Calculated properties

Q: What does r2SCAN+rVV10 give for AuSn(0001) with an Al(111) overlayer?
A: The minimum atom–atom distance between film and substrate is 2.48 angstrom.

Task: estimate the r2SCAN+rVV10 result for the (116) surface of Mg7Au2In in I4/mmm.
Answer: work function φ 3.86 eV

Task: estimate the r2SCAN + SOC result for NaAu₃TiSe₄ in No. 215.
Answer: r²SCAN bandgap including SOC 0.37 eV

Task: estimate the r2SCAN+rVV10 result for Mn(C₄H₄N₂)₂(SeCN)₂ in No. 12.
Answer: first-order pressure coefficient of the electronic gap -148 meV/GPa, calculated change in band gap per unit volumetric strain 2.25 eV, calculated direct-gap volume deformation potential aV 2.29 eV, d(log moment)/d(log volume) -0.03 and inverse volume compressibility 15.2 GPa

Task: estimate the DFT-r2SCAN result for beta-barium aluminum pentafluoride.
Answer: mean net atomic charge of Ba from Bader analysis 1.77 e, mean net atomic charge of Al from Bader analysis 2.64 e and mean net atomic charge of F from Bader analysis -0.88 e

Task: estimate the DFT-r2SCAN result for Ta₃MnFe₂ in No. 65.
Answer: magnetisation μ0M 0.26 T and spin polarization at the Fermi level 61 %

Task: estimate the r2SCAN + SOC result for n-type conduction in RbPt₂S₃ in No. 166.
Answer: absolute Seebeck coefficient S(T = 600 K) at doping level N = 1e+18 cm⁻³ -630 μV/K, absolute Seebeck coefficient S(T = 600 K) at doping level N = 1e+19 cm⁻³ -433 μV/K, absolute Seebeck coefficient S(T = 600 K) at doping level N = 1e+20 cm⁻³ -240 μV/K and absolute Seebeck coefficient S(T = 600 K) at doping level N = 1e+21 cm⁻³ -80 μV/K

Task: estimate the DFT-r2SCAN result for Y₄Pt₃Au in No. 25.
Answer: D(EF) with spin-orbit interaction 0.64 per eV per atom

Q: What does r2SCAN+rVV10 with HSE06 band edges give for Pm-3m SrTiO3(110) on I-42d CuInS2(110)?
A: The valence-band edge of the film above that of the substrate is -2.25 eV and the conduction-band edge of the film above that of the substrate is -0.103 eV.

Q: What does DFT-PBEsol give for Na₃CrCl₆ in No. 163 (remark: without LO-TO splitting)?
A: The top zone-centre optical mode is 348 cm-1.

Q: What does DFT-r2SCAN give for CoIr₃Ga₄ in No. 139?
A: The formation energy from the elements is -0.39 eV atom⁻¹.

Q: What does DFT-PBEsol give for Nb₁₀ReNi in No. 139?
A: The wavenumber of the lowest-lying optical phonon at the Brillouin zone centre (negative if imaginary) is 71.78 cm-1.

Task: estimate the DFT-r2SCAN result for Mn₁₂Os₁₇ in No. 217.
Answer: maximum on-site magnetic moment 2.89 μ_B, magnetisation μ0M 0.00 T, unsigned degree of spin polarisation at EF 0.00 % and energy change from FM to the most stable non-FM ordering -305 meV per magnetic atom

Task: estimate the Boltzmann equation in r2SCAN result for KZnCrO₄F in No. 2.
Answer: off-diagonal share of the lattice thermal conductivity at 300 K from r2SCAN Boltzmann transport 26.43 %, κL,max/κL,min at 300 K (r2SCAN, BTE) 1.35, lowest directional κL at 300 K (r2SCAN, phonon BTE) 1.52 W/(m K), mean ratio of phonon line width to phonon frequency at 300 K (DFT-BTE, r2SCAN) 4.41 % and directionally averaged lattice contribution to the thermal conductivity at 300 K (DFT, r2SCAN) 1.73 W/(m K)

Q: What does DFT-r2SCAN give for Sc₃Ir₇P₄ in No. 12?
A: The NN Ir–P separation is 2.24 angstrom and the NN Sc–P separation is 2.76 angstrom.

Q: What does DFT-r2SCAN give for CsLi2AcSb2 in P-3m1?
A: The r2SCAN band gap before spin-orbit correction is 1.09 eV.